zincblende silicon carbide, +2% (111) biaxial strain by GGA-PBEsol → static dielectric constant ε0 10.6 [experimental value: unstrained SiC (3C, F-43m): static permittivity = 9.75]
antifluorite magnesium plumbide by SCAN → minimum optical phonon frequency ω_min at the Γ point (imaginary modes negative) 174.2 1/cm
cubic perovskite BaMoO3 (space group Pm-3m) by GGA-PBE → minimum optical phonon frequency ω_min at the Γ point (imaginary modes negative) 134.4 1/cm
LaTaO4 (space group Cmc21) by r²SCAN → density 7.76 g cm⁻³, energy relative to competing phases -52 meV atom⁻¹, cohesive energy Ec 7.39 eV atom⁻¹